Calculated properties

Q: What does PBEsol give for Bi2LiNbO6 in P21/c?
A: The computed E_gap is 2.35 eV.